DFT results

Compound; Symmetry; System; Theory; Remark; Result
monoclinic SrLaMnFeO₆; Cm; -; HSE06 hybrid DFT; -; "sizes of the largest moments within atomic spheres (Fe) 3.96 μB; sizes of the largest moments within atomic spheres (Mn) 2.76 μB"
RbK2Cu3Sb2; R-3m; -; PET-MAD-S 1.6 (machine-learned potential); -; volume 29 Å³/atom
tetragonal GaAl₂N₃(100) slab; I-4m2; 7.8 Å thick layer; TM; doubtful: it includes the strain energy of another functional's geometry; surface energy 2.4 J/m2
CsLuS2; P63/mmc; -; rMS-RPBEl; -; energy of formation -1.7 eV/atom
YIn7; Fm-3m; -; r2SCAN meta-GGA; -; "phonon-limited resistivity at 300 K along the best direction in r2SCAN 25.54 μΩ cm; ratio of the highest to the lowest resistivity by direction in r2SCAN 1.00; phonon-limited resistivity at 77 K by Ziman's formula in r2SCAN 5.84 μΩ cm; rise of the phonon-limited resistivity with temperature at 300 K in r2SCAN 0.339 % per K; Drude lifetime of the electrons at 300 K in r2SCAN 4.6 fs; plasma energy in r2SCAN 6.47 eV"
cubic ZnAl₂O₄ (110) on top of cubic NbFeSb (110); -; -; r2SCAN+rVV10; -; "work of separation 2.11 J/m²; shortest distance across 1.93 Å; interface dipole 0.534 eV"
BaSrZn2O2Se2; P3m1; -; r2SCAN meta-GGA; signs depend on the cell's orientation; "electrons' part of the Pockels coefficient (r33) -1.24 pm/V; electrons' part of the Pockels coefficient (r22) 0.28 pm/V; electrons' part of the Pockels coefficient (r13) 0.03 pm/V; electrons' part of the Pockels coefficient (r51) 0.04 pm/V"
orthorhombic LaGa₂Al₄(100) slab; Cmmm; 6.3 Å thick layer; r2SCAN+SOC; -; work function 4.0 eV